Calculations on CdGd₂Se₄ (Fd3̄m, No. 227) with r²SCAN yield a cell volume (Z = 8) of 1651 Å³ and a volume per atom of 29.48 Å³.

Calculations on Cu₃Na₂KP₂ (R3̄m, No. 166) with PET-OMAD-S (machine-learned potential) yield a cell volume (hexagonal axes) of 457.1 Å³, a number of formula units Z of 3 and a volume per atom of 19.05 Å³.

Calculations on Co₆Fe₆Sc (Immm, No. 71) with r²SCAN yield a cell volume (Z = 2) of 319.3 Å³.

With r²SCAN, we obtain for Ga₃HgAgBa (P6₃/mmc, No. 194) a cell volume (12 atoms) of 271.3 Å³.

With MACE-MPA-0 (machine-learned potential), we obtain for Zr2TiGeO8 (Imm2) a cell volume of 282.2 Å³, a number of formula units Z of 2 and a volume per atom of 11.76 Å³.

Calculations on TaHf₂C₃ (P3̄m1, No. 164) with SevenNet-l3i5 (machine-learned potential) yield a cell volume (6 atoms) of 72.54 Å³.

With r²SCAN, we obtain for V₂NiO₆ (P2₁/c, No. 14) a cell volume of 181.1 Å³ and a number of atoms in the cell of 18.

Calculations on Ir₂LaB₂ (Fddd, No. 70) with r²SCAN yield a cell volume (Z = 8) of 613.2 Å³ and a volume per atom of 15.33 Å³.

With r2SCAN+D3(BJ)-ATM, we obtain for Al₃Sc₅N₈ (Immm, No. 71) a cell volume of 328.7 Å³ and a number of formula units Z of 2.

Calculations on Ag₅YCa₄ (P4/mmm, No. 123) with r²SCAN yield a cell volume (10 atoms) of 248.0 Å³ and a volume per atom of 24.80 Å³.

With GGA-PBEsol, we obtain for Au₄Ca₄AsP₃ (Imm2, No. 44) a cell volume of 495.3 Å³, a number of formula units Z of 2 and a volume per atom of 20.64 Å³.

With r2SCAN+rVV10, we obtain for Al₃PdCo₂ (P4/mmm, No. 123) a cell volume (6 atoms) of 73.10 Å³ and a volume per atom of 12.18 Å³.